Crystal  Space group  Theory  Result
WSi2 (tungsten disilicide)  C2/c, monoclinic  r²SCAN  cell volume 321.4 Å³; number of formula units Z 8
Mg2Pd3In  R-3m, rhombohedral  MACE-MPA-0 (machine-learned potential)  unit-cell volume (hexagonal axes, Z = 3) 336.6 Å³
wurtzite magnesium selenide  -  GGA-PBE  unit-cell volume (4 atoms) 107.6 Å³
Ni4AlSi  P-6m2, hexagonal  GGA-PBE  volume of the unit cell 68.00 Å³; number of formula units Z 1
CoCrAs2  Pmn21, orthorhombic  GGA-PBEsol  unit cell volume (8 atoms) 110.0 Å³
MnCuP  P-62m, hexagonal  r²SCAN  conventional cell volume (Z = 3) 121.3 Å³
BaSr3Ca2O6  C2/m, monoclinic  rigid-ion Morse (force field)  unit cell volume (24 atoms) 394.8 Å³; volume per atom 16.45 Å³
rutile-type silicon dioxide  -  GGA-PBE  volume of the unit cell 48.10 Å³; number of formula units Z 2; volume per atom 8.017 Å³
ScRhIrZn  Pmmm  r²SCAN  unit-cell volume 59.24 Å³; number of formula units Z 1
Ge3Si4C3  R3m, rhombohedral  GGA-PBEsol  unit cell volume (hexagonal axes, Z = 3) 441.5 Å³
Co2Ni2CuAl5  P2/m, monoclinic  SG4  unit cell volume 117.9 Å³; number of formula units Z 1; volume per atom 11.79 Å³
TiAl3N4  Pm-3m, cubic  GGA-PBE  unit cell volume (8 atoms) 70.92 Å³; volume per atom 8.865 Å³